Task: estimate the PET-MAD-S 1.6+D3(BJ) (machine-learned potential) result for hexagonal Ba3BPO3 (P63/mmc).
Answer: cell volume (Z = 2) 352.8 Å³

Q: What does GGA-PBEsol give for orthorhombic GaAlNP (Pmm2)?
A: The cell volume is 60.29 Å³ and the number of atoms in the cell is 4.

Q: What does GGA-PBEsol give for alpha-MgH2 (P42/mnm)?
A: The cell volume is 60.06 Å³ and the number of formula units Z is 2.

Q: What does MS0 give for tetragonal Ga4AlP4As (I-4m2)?
A: The cell volume (20 atoms) is 418.9 Å³.